Simulation summary

Crystal, Symmetry, System, Functional, Calculated band gap E_g [eV], measured
tetragonal KLiMgTe2, I-4m2, -, HSE06 hybrid DFT, 3.0, -
tetragonal Rb2MnF5, P4/mmm, -, GW (G0W0@r2SCAN), 5.6, -
Y2TaSnC2, P63/mmc, -, r2SCAN meta-GGA, 0.0, -
La0.375Y0.625VO3, P21/c, random substitutional alloy, HSE06 hybrid DFT, 2.5, -
orthorhombic TaIrSi, Pnma, -, HSE06 hybrid DFT, 0.0, -
hexagonal ZrNiGa, P-62m, "(10-10) face, slab thickness = 11.8 Å", HSE06 hybrid DFT, 0.0, -
rock-salt manganous oxide, -, -, HSE06 hybrid DFT, 2.9, band gap = 3.6 eV (manganosite)
NbPd2, Cmcm, on the lattice of NbNi2, rSCAN, 0.0, -
zinc-blende indium monoarsenide, -, -, PBE+D3, 0.0, "band gap = 0.36 eV (cubic, 300 K)"
TlRbLi2Te2, P4mm, -, HSE06 hybrid DFT, 1.9, -
hexagonal tricesium arsenide, P63cm, geometry: r2SCAN-rVV10, DD-r2SCANH with spin-orbit coupling, 1.0, -
tetragonal ordered Ga0.2Al0.8Sb, I-4, -, HSE06 hybrid DFT, 1.7, "Ga0.2Al0.8Sb (alloy, F-43m): band gap = 1.49 eV (300 K, cast ingot, p-type 8.6e17 to 2.8e18 cm-3, optical)"
tetragonal K5CuO2Te, P4/mmm, -, GW (G0W0@HSE06), 2.9, -
wolframite-type indium orthotantalate, -, "biaxial ε_∥ = +1%, (001) plane", HSE12s, 5.7, -
monoclinic GeSiCSn, C2, -, HSE06 hybrid DFT, 1.0, -
rhombohedral Ni3Te2, R32, -, HSE06 hybrid DFT, 0.0, -